crystal  symmetry  functional  remark  mixing energy relative to TiCo2Al2 and TaCo2Al2 in the I4/mmm structure [meV/atom]
TaTiCo4Al4  #65  rev-vdW-DF2  doubtful: it includes the strain energy of another functional's geometry  -6.520